First-principles data

Q: What does r²SCAN+rVV10 give for Rh(001) on TiO2(100) (rutile structure)?
A: The spacing is 1.55 Å.

Task: estimate the r²SCAN+rVV10 result for C14H11KO4 (space group C2/c).
Answer: energy above hull 145 meV/atom, cohesive energy 5.25 eV/atom and density 1.58 g/cm³

Task: estimate the HSE result for NaCl-type DyP.
Answer: undoped Seebeck coefficient (300 K) -6 μV/K, undoped Seebeck coefficient (600 K) -10 μV/K and undoped Seebeck coefficient (900 K) -13 μV/K

Task: estimate the HISS result for tetragonal Ni2RhAl (space group #123) (remark: doubtful: it relaxed to a cell whose proportions differ from the given one's by over 8%; without LO-TO splitting).
Answer: highest zone-center phonon 304 cm⁻¹

Task: estimate the r²SCAN result for the (001) surface of Rh3Te4 (space group C2/m) (ending in Te over Rh and, on the other side, ending in Rh over Te).
Answer: mean surface energy 0.75 J/m² and mean tensile surface stress averaged over directions 1.2 N/m

Task: estimate the r²SCAN result for hexagonal Ta5Ge3C (space group #193).
Answer: states at the Fermi level per eV per atom of its element (Ta 5d) 0.44, states at the Fermi level per eV per atom of its element (Ge 4s) 0.011, states at the Fermi level per eV per atom of its element (Ge 4p) 0.078 and states at the Fermi level per eV per atom of its element (C 2p) 0.10

Q: What does GGA-PBEsol give for cubic Ba2ZrTiO6 (space group #225)?
A: The highest zone-centre vibration of the computed cell is 778.9 cm⁻¹.

Q: What does r²SCAN+rVV10 give for tetragonal Sc5GeBi4 (space group #87)?
A: The quadrupole coupling size (Bi) is 58.0 MHz and the highest NQR line (Bi) is 9.66 MHz.

Q: What does r²SCAN give for RaSr2O3 (space group P-3m1)?
A: The electron mass (in the ab plane) is 0.50 m_e and the electron mass (along c) is 0.70 m_e.

Q: What does r²SCAN with HSE06 band edges give for a native calcium interstitial in beta-CaB4O7 (at the defect's most favorable μ limit) (remark: further charges may be stable)?
A: The formation energy with Fermi level at valence band top (charge +1) is 5.37 eV and the formation energy with Fermi level at valence band top (charge 0) is 12.60 eV.

Q: What does r²SCAN give for carbon incorporated on the oxygen sublattice next to tantalum incorporated on the hafnium sublattice in baddeleyite-type HfO2 (remark: C_O–Ta_Hf(+7) may not be converged)?
A: The metastable transition level above valence band (+7/+6) is 1.12 eV.

Task: estimate the HSE06+D3(BJ) result for monoclinic Ga4Te3Se (space group #6) (applied [100]–[010] shear of +1.5%).
Answer: calculated band gap 0.72 eV

Q: What does HSE06+D3 give for monoclinic C8H18As2O4 (space group #12) (at 2 GPa)?
A: The lattice constant a is 12.68 Å, the lattice constant b is 6.586 Å, the lattice constant c is 7.621 Å, the density is 1.827 g/cm³, the mean distance to the nearest neighbour is 1.145 Å and the shortest distance from As to its first shell of neighbours is 1.508 Å.

Q: What does r²SCAN give for trigonal Mg4V2O9 (space group #165) (for T = 600 K)?
A: The cubic forces at classical thermal displacements percent of harmonic is 21, the four phonon percent of heat carrying phonons scattering is 24 and the tunnelling percent of conductivity is 43.

Task: estimate the r²SCAN with HSE06 band edges result for interstitial O in Rh2O3 (space group Pbcn).
Answer: emission width at 300 K (electron capture at charge +2) 0.20 eV

Q: What does r²SCAN+rVV10 give for defect chalcopyrite CdIn2Te4 (space group I-4)?
A: The nearest neighbours (In–Te) is 2.80 Å and the nearest neighbours (Cd–Te) is 2.83 Å.

Q: What does r²SCAN+U give for monoclinic KLi3Fe(C2O4)3 (space group #15)?
A: The other spins edge below the valence band top is 1.10 eV and the other spins edge above the conduction band bottom is 0.02 eV.

Task: estimate the HSE12s result for ZrRh2Cu (space group P4/mmm).
Answer: density of states within about 0.2 eV of the Fermi level 0.394 states/eV per atom and mean Fermi velocity 5.762 10⁵ m/s

Q: What does r²SCAN+rVV10 give for C16H15N3O (space group P-1)?
A: The electron effective mass is 8.10 electron masses.

Task: estimate the r²SCAN + SOC result for Ga2AlTe3 (space group C2/m).
Answer: undoped Seebeck coefficient (best conducting, 900 K) -301 μV/K, undoped Seebeck coefficient (second, 900 K) 512 μV/K and undoped Seebeck coefficient (third, 900 K) -747 μV/K

Q: What does r²SCAN+rVV10 give for CaPb3Br8 (space group R-3m)?
A: The formation energy is -1.34 eV per atom.

Q: What does r²SCAN give for monoclinic La3NiIr (space group #12)?
A: The states at the Fermi level is 0.73 per eV per atom.

Q: What does GGA-PBEsol give for tetragonal Co2NiCu (space group #99)?
A: The lattice constant a is 2.468 Å, the lattice constant c is 6.959 Å, the density is 9.403 g/cm³ and the mean distance to the nearest neighbour is 2.431 Å.

Task: estimate the TPSS result for monoclinic SnCSi6 (space group #8).
Answer: density of states within about 0.4 eV of the Fermi level 0.153 states/eV per atom

Q: What does LMBJ give for monoclinic Na2Hg2TeSe (space group #12)?
A: The hole mass (harmonic mean over directions) is 0.532 m_e.

Task: estimate the r²SCAN result for tetragonal Sr2Cu4AlSi3 (space group #115).
Answer: formation energy -0.33 eV per atom

Q: What does r²SCAN give for Sc2TiS4 (space group C2/m)?
A: The energy above hull is 56 meV/atom, the cohesive energy is 5.49 eV/atom and the density is 3.19 g/cm³.

Task: estimate the GGA-PBEsol result for SrZnPd2Ga (space group I-4m2).
Answer: lowest optical phonon at the zone centre (negative if imaginary) 70.71 cm⁻¹, resistivity from phonons at 300 K (in the basal plane) 11.39 μΩ cm, resistivity from phonons at 300 K (along c) 23.58 μΩ cm, electron-phonon coupling constant λ 0.373 and electrons' mean free path at 300 K 9.663 nm

Task: estimate the r²SCAN+rVV10 result for orthorhombic HgSnSe (space group #63).
Answer: interband ε2 (0.5 eV) 2.1, interband ε2 (0.75 eV) 7.9, interband ε2 (1 eV) 8.7, interband ε2 (1.25 eV) 11, interband ε2 (1.5 eV) 16 and interband ε2 (2 eV) 23

Task: estimate the r²SCAN result for the (101) surface of tetragonal YOF (space group P4/nmm) (ending in OF over Y).
Answer: outer atoms move out from slab middle (O) 0.00 Å and outer atoms move out from slab middle (F) -0.06 Å

Task: estimate the r²SCAN result for double perovskite Sr2AlTaO6 (space group Fm-3m).
Answer: electron Frohlich coupling 2.88, electron polaron binding 225 meV, electron polaron mass 1.9 m_e, hole Frohlich coupling 3.62, hole polaron binding 286 meV and hole polaron mass 4.1 m_e

Task: estimate the r²SCAN result for orthorhombic SrCa2Ir (space group #62).
Answer: states at the Fermi level 0.55 per eV per atom